{"compound": "calcium cyanate", "space_group": "R3c", "method": "r2SCAN+rVV10", "unit cell volume (hexagonal axes, 126 atoms) [Å³]": 1357}